Simulation summary

PBEsol predicts that Ni3InGa2 (P4/mmm) has a bulk modulus B of 157 GPa.
PBEsol gives Ta3NbW2C3 (P3m1) (P3m1 order with 12% unlike pairs) a bulk modulus B of 284 GPa.
PET-OMat-S (machine-learned potential) predicts that Cu2CdSiS4 (Ama2) has a bulk modulus B of 52 GPa.
r²SCAN+U predicts that MgNi9O10 (P-1) has a bulk modulus B of 208 GPa.
r2SCAN predicts that C36 TiCr2 (P6_3/mmc) has a bulk modulus B of 212 GPa. In the lab, TiCr2 (C14, P63/mmc) shows a bulk modulus of 159 GPa.
r2SCAN gives Y6As3PS2 (C2/m) a bulk modulus B of 88 GPa.
r2SCAN predicts that CaFeSi2 (P2_1/m) has a bulk modulus B of 87 GPa.
r2SCAN predicts that IrP3O9 (Cc) has a bulk modulus B of 72 GPa.
PBEsol predicts that Ti4Ru3Ag (Pmmm) has a bulk modulus B of 202 GPa.
PBEsol predicts that HfTa5Mo6 (Immm) has a bulk modulus B of 231 GPa.
r2SCAN predicts that trinickel silicide (Pmmn) has a bulk modulus B of 240 GPa.
r2SCAN gives Sc3Fe7B2 (R-3m) a bulk modulus B of 146 GPa.
PET-OMAD-S (machine-learned potential) predicts that Ga4Al3N7 (R3m) has a bulk modulus B of 245 GPa.
r2SCAN predicts that La2Au4Ga3Si (P-4m2) has a bulk modulus B of 104 GPa.
PET-MAD-S 1.6 (machine-learned potential) predicts that Mg3CuAl3Ge2 (P-62m) has a bulk modulus B of 68 GPa.
PET-OMat-S (machine-learned potential) gives ZrGeSi4N8 (I-4) (remark: doubtful: the cell is unstable against strain in DFT) a bulk modulus B of 205 GPa.
vdW-DF2 predicts that monoclinic copper germanium sulfide (Cc) has a bulk modulus B of 55 GPa.
r2SCAN predicts that PrMn2Si2 (I4/mmm) has a bulk modulus B of 90 GPa.
PET-OMat-S (machine-learned potential) gives Ta5ZrCN2 (P3m1) a bulk modulus B of 227 GPa.
r2SCAN predicts that Zr6MnAs2 (P-62m) has a bulk modulus B of 115 GPa.
r2SCAN gives Sc8Ni2Zn (C2/m) a bulk modulus B of 66 GPa.
PET-OMat-S (machine-learned potential) gives Sr2Ir3Ag (R-3m) a bulk modulus B of 114 GPa.
PBEsol gives Y4RuNi3 (P4/mmm) a bulk modulus B of 100 GPa.
r²SCAN+U predicts that Cu8ZnCoTa6O24 (R-3) has a bulk modulus B of 202 GPa.
r2SCAN gives YGaO3 (R-3) a bulk modulus B of 179 GPa.
PBEsol gives aluminum tantalate (C2/m) a bulk modulus B of 193 GPa.
r2SCAN gives MgRu2O6 (P4_2/mnm) a bulk modulus B of 203 GPa.
r2SCAN gives La2Pd4AsP3 (P-4m2) a bulk modulus B of 128 GPa.
PBEsol gives Ta5W4Al (P4/mmm) a bulk modulus B of 238 GPa.
r2SCAN gives Ba2CuGaS4 (P21/m) a bulk modulus B of 55 GPa.
r²SCAN+rVV10 predicts that CuGe2As3 (Cc) has a bulk modulus B of 75 GPa.
r2SCAN gives Ti3Nb3Bi2 (R32) a bulk modulus B of 136 GPa.